orthorhombic Ca<sub>3</sub>SiO [Imma, orthorhombic] was studied in r2SCAN, where its electrons per atom (filled shells, Si 3p) equals 4.4, its band centre from the valence band top (filled shells, Si 3p) equals -1.48 eV, its electrons per atom (filled shells, O 2p) equals 5.4 and its band centre from the valence band top (filled shells, O 2p) equals -4.98 eV.
cubic ZnRhCoNb [F-43m, cubic] was studied in r2SCAN, where its formation energy equals -0.36 eV/atom.
tetragonal Sn<sub>2</sub>Pt<sub>7</sub>YGe<sub>2</sub> [I4/mmm, tetragonal] was studied in r2SCAN, where its computed band gap equals 0.00 eV.
2H-WTe2 [P63/mmc] was studied in r2SCAN+rVV10, where its density equals 9.407 g/cm³, its mean distance to the nearest neighbour equals 2.726 Å, its lattice constant a equals 3.545 Å, its lattice constant c equals 14.24 Å and its shortest distance from W to another atom equals 2.726 Å. Measurements on WTe2 (Pmn21) find a density of 9.43 g/cm³.
Within r2SCAN+U+rVV10, monoclinic FeMnCl<sub>6</sub> [C2/m, monoclinic] is found to have a hole mass (along [101]) of 0.67 m_e and a hole mass (along [10−1]) of 2.1 m_e.
Within HSE06 with spin–orbit coupling, electrons as charge carriers in monoclinic MgBi<sub>2</sub>O<sub>4</sub> [C2/m, monoclinic] is found to have a Seebeck coefficient at 600 K (doping 1e+18 per cm³) of -522 μV/K, a Seebeck coefficient at 600 K (doping 1e+19 per cm³) of -326 μV/K, a Seebeck coefficient at 600 K (doping 1e+20 per cm³) of -146 μV/K and a Seebeck coefficient at 600 K (doping 1e+21 per cm³) of -55 μV/K.
monoclinic GaIn<sub>3</sub>Pd<sub>6</sub> [P2<sub>1</sub>/m, monoclinic] was studied in r2SCAN, where its computed band gap equals 0.00 eV.
Within r2SCAN, Ti2NbNi [P4/mmm] is found to have a colour CIELAB (L*) of 80, a colour CIELAB (a*) of 3, a colour CIELAB (b*) of 5 and a colour CIELAB (C*) of 6.
tetragonal AlCo<sub>5</sub> [P4/mmm, tetragonal] was studied in HSE06, where its computed band gap equals 0.00 eV.
Y3P2Se [P-3m1] was studied in r2SCAN, where its interband ε2 (0.5 eV) equals 3.3, its interband ε2 (0.75 eV) equals 26, its interband ε2 (1 eV) equals 7.0, its interband ε2 (1.25 eV) equals 2.8, its interband ε2 (1.5 eV) equals 1.6 and its interband ε2 (2 eV) equals 1.3.
β-Sn (-3.6% uniaxial strain along [100]) was studied in HSE06 (remark: doubtful), where its energy relative to the unstrained cell equals 6.923 meV/atom.
monoclinic PbKRb<sub>2</sub>F<sub>8</sub> [P2/m, monoclinic] was studied in r2SCAN, where its field gradient Vzz (Rb) equals -5.58 ×10²¹ V/m², its field gradient's asymmetry (Rb) equals 0.05, its quadrupole coupling size (Rb) equals 18.0 MHz, its highest NQR line (Rb) equals 9.00 MHz, its field gradient Vzz (K) equals 3.08 ×10²¹ V/m² and its field gradient's asymmetry (K) equals 0.96.
cubic TiZrCu<sub>6</sub>Li<sub>2</sub>Te<sub>8</sub> [F-43m, cubic] was studied in WC, where its computed band gap equals 1.11 eV.
chalcopyrite InCuS<sub>2</sub> was studied in r2SCAN, where its specific heat at 300 K equals 0.382 J/(g K).
tetragonal Sn<sub>3</sub>Ru<sub>4</sub>Sc [I4/mmm, tetragonal] was studied in r2SCAN, where its states at the Fermi level equals 0.18 per eV per atom.
Within r2SCAN with spin–orbit coupling, orthorhombic Cu<sub>2</sub>SrSe<sub>2</sub> [Pnma, orthorhombic] is found to have a valence spin splitting of 0.00 meV, a valence spin splitting coefficient α of 0.00 eV Å, a conduction spin splitting of 0.00 meV and a conduction spin splitting coefficient α of 0.00 eV Å.
Within r2SCAN+rVV10, tetragonal SnGa<sub>4</sub>Sb<sub>2</sub>Se [I-42m, tetragonal] is found to have a formation energy of -0.23 eV/atom.
Within r2SCAN, orthorhombic Ag<sub>5</sub>PtY<sub>6</sub> [Cmmm, orthorhombic] is found to have a shear modulus of 30.3 GPa, a Young's modulus of 80.6 GPa, a Poisson ratio of 0.33, a density of 7.54 g/cm³, a hydrostatic bulk modulus of 78.7 GPa and a universal anisotropy index of 0.06.
cubic PtPbSe [P2<sub>1</sub>3, cubic] was studied in r2SCAN+rVV10, where its formation energy equals -0.46 eV/atom.
Within r2SCAN, tetragonal Ga<sub>3</sub>Pt<sub>12</sub>W [P4/mmm, tetragonal] is found to have a computed band gap of 0.00 eV.
Within HSE06, A15 Cr<sub>3</sub>Ge (-4.5% biaxial strain in the (111) plane) is found to have a lowest optical phonon at the zone centre (negative if imaginary) of 167.7 cm⁻¹.
Within r2SCAN+rVV10, monoclinic V<sub>2</sub>GaTe<sub>4</sub> [C2/m, monoclinic] is found to have a plasma frequency of 1.84 eV, a rms Fermi velocity of 3.12 ×10⁵ m/s, a resistivity times mean free path of 49.6 ×10⁻¹⁶ Ω m², a lowest plasma frequency of 1.10 eV, a highest plasma frequency of 2.47 eV and a resistivity times mean free path along best axis of 30.3 ×10⁻¹⁶ Ω m².
tetragonal GaInAg<sub>2</sub>Pt<sub>4</sub> [P4/mmm, tetragonal] (-2% biaxial strain in the (001) plane) was studied in r2SCAN, where its strain normal to the (001) plane equals 2.784 %.
tetragonal Pt<sub>9</sub>Ni<sub>2</sub>Mg [P4/mmm, tetragonal] was studied in r2SCAN with spin–orbit coupling, where its magnetic anisotropy constant equals 0.80 MJ/m³ and its magnetic anisotropy energy equals 0.43 meV per magnetic atom.
Within r2SCAN, orthorhombic Np<sub>2</sub>Ba<sub>2</sub>O<sub>7</sub> [Imma, orthorhombic] is found to have an electron density of states mass of 4.3 m_e, an effective density of conduction states at 300 K of 2.2e+20 per cm³, a distance to the next conduction band of its spin of 0.00 eV, a distance to the conduction bottom of the other spin of 0.58 eV, a hole mass of 3.8 m_e and a hole density of states mass of 2.3 m_e.
monoclinic WBaF<sub>5</sub> [C2/c, monoclinic] was studied in r2SCAN+U, where its elastic constant (C46) equals -5.8 GPa.
Within r2SCAN, the (1 1 0) monoclinic Sn<sub>3</sub>Sr<sub>2</sub>O<sub>8</sub> surface [C2/m, monoclinic] is found to have a surface energy of 1.08 J/m2.
trigonal FeAcTeO<sub>6</sub> [P-31c, trigonal] was studied in r2SCAN+U, where its field gradient Vzz (Fe) equals 2.01 ×10²¹ V/m², its field gradient's asymmetry (Fe) equals 0.01, its field gradient Vzz (Ac) equals -23.2 ×10²¹ V/m², its field gradient's asymmetry (Ac) equals 0.00, its field gradient Vzz (Te) equals 0.84 ×10²¹ V/m² and its field gradient's asymmetry (Te) equals 0.00.
Holes in the valence band of orthorhombic LaOS [Cmce, orthorhombic] was studied in HSE06 with spin–orbit coupling, where its highest power factor over relaxation time (300 K) equals 8.9 ×10¹⁰ W/(m K² s), its highest power factor over relaxation time (600 K) equals 18 ×10¹⁰ W/(m K² s) and its highest power factor over relaxation time (900 K) equals 26 ×10¹⁰ W/(m K² s).
Within r2SCAN, monoclinic Ag<sub>2</sub>P<sub>3</sub> [C2/m, monoclinic] is found to have a volume of 19.6 Å³/atom.
Within HSE06+D3, fluorite-type CoSi2 [Fm-3m] is found to have a lattice constant a of 5.236 Å. In experiments on it, a = 5.37 Å (CaF2 type).
Within r2SCAN+rVV10, monoclinic BiLa<sub>4</sub>Sb<sub>2</sub>N<sub>2</sub> [C2/m, monoclinic] is found to have a states at the Fermi level per eV per atom of its element (La 5d) of 0.10, a states at the Fermi level per eV per atom of its element (La 4f) of 0.023, a states at the Fermi level per eV per atom of its element (Bi 6s) of 0.005, a states at the Fermi level per eV per atom of its element (Bi 6p) of 0.24, a states at the Fermi level per eV per atom of its element (Sb 5s) of 0.005 and a states at the Fermi level per eV per atom of its element (Sb 5p) of 0.38.